{"formula": "Mn2HfSi2", "sg": "#139", "xc": "r²SCAN", "hull distance [meV/atom]": 18, "cohesion energy [eV atom⁻¹]": 4.99, "D(EF) [per eV per atom]": 0.38, "band-structure Sommerfeld coefficient γ_band [mJ/(mol K²)]": 4.55, "theoretical density [g cm⁻³]": 8.06, "formation energy per atom including spin-orbit coupling [eV atom⁻¹]": -0.558}
{"formula": "Ag3Y2GeTe6", "sg": "#12", "xc": "r2SCAN+rVV10", "hull distance [meV/atom]": 84, "cohesion energy [eV atom⁻¹]": 3.77, "D(EF) [per eV per atom]": 0.34, "band-structure Sommerfeld coefficient γ_band [mJ/(mol K²)]": 9.6, "theoretical density [g cm⁻³]": 6.69, "formation energy per atom including spin-orbit coupling [eV atom⁻¹]": -0.658}